- Sc4PN3 [Pm-3m]: DFT (PBEsol) unit-cell volume (Z = 1) 104.1 Å³
- Ti3HfAs4 [P3m1]: r2SCAN meta-GGA unit cell volume (8 atoms) 143.4 Å³
- AlIn4Fe6MnO18 [Amm2]: r2SCAN+U+rVV10 cell volume 670.2 Å³, number of atoms in the cell 60
- ZnCuPS4 [I-4]: HSE06 hybrid DFT cell volume 285.5 Å³, number of atoms in the cell 14
- Rb3As [Fm-3m]: DFT (PBEsol) volume of the unit cell 591.5 Å³, number of formula units Z 4, volume per atom 36.97 Å³
- SrCsBr3 [Cmcm]: r2SCAN+rVV10 cell volume (Z = 4) 760.0 Å³, volume per atom 38.00 Å³
- BiTlCl4 [C2/c]: r2SCAN+rVV10 unit cell volume (Z = 4) 779.8 Å³
- Ni4RuCo3Si4 [P-1]: r2SCAN meta-GGA unit cell volume (Z = 2) 261.2 Å³